First-principles data

benitoite (BaTiSi3O9), n-type carriers | r2SCAN + SOC (remark: The electrons are so heavy that they may hop rather than move in bands, which the calculation assumes) | Seebeck coefficient at 300 K (doping 1e+18 per cm³) -824 μV/K | Seebeck coefficient at 300 K (doping 1e+19 per cm³) -626 μV/K | Seebeck coefficient at 300 K (doping 1e+20 per cm³) -428 μV/K | Seebeck coefficient at 300 K (doping 1e+21 per cm³) -232 μV/K
GeO in Imm2 | r2SCAN+rVV10 (remark: without LO-TO splitting) | highest zone-center phonon 643 cm-1